{"compound": "La2Rh5Cu2In", "space_group": "P4/mbm", "method": "r2SCAN", "width of hyperbolic range [eV]": 0.00, "mean interband ε2 from 800 to 2500 nm": 44}
{"compound": "ordered Hf0.5Ti0.5O2", "space_group": "No. 2", "system": "XPS O 1s signal", "method": "HSE06", "binding energy from the valence band top [eV]": 526.34}